First-principles data

When orthorhombic In$_{4}$SeS$_{5}$ (Imma, No. 74) is calculated with r2SCAN meta-GGA, the volume of the unit cell is 1946 Å³ and the number of formula units Z is 8.
When PdPt3Zn4 (P4/mmm) is calculated with GGA-PBEsol, the volume of the unit cell (8 atoms) is 111.1 Å³.